First-principles data

| formula | space group | functional | remark | configurational energy (F4̄3m ordering taken as zero) [meV per atom] |
|---|---|---|---|---|
| CsRbHgTe | P-43m | PBEsol+D3(BJ) | doubtful: it includes the strain energy of another functional's geometry | -8.002 |
| ZrNH | P4₂22, no. 93 | RPA@r²SCAN | - | 256.4 |